Calculated properties

When LiNiPO4 (Pnma) is measured, the Curie-Weiss temperature is -79 K (orthorhombic).
Task: estimate the r2SCAN+U result for LiNiPO4 (Pnma).
Answer: Curie-Weiss temperature θCW -39 K

Task: estimate the r2SCAN+U result for MnPtHfO6 (P42nm).
Answer: Curie-Weiss temperature θCW -48 K

Q: What does r2SCAN+U give for ZnNiSnF6 (P312)?
A: The Curie-Weiss temperature θCW is -3.2 K.

Q: What does DFT (r2SCAN) give for Gd2O2Se (gadolinium oxyselenide) (P63/mmc)?
A: The Curie-Weiss temperature θCW is -30 K.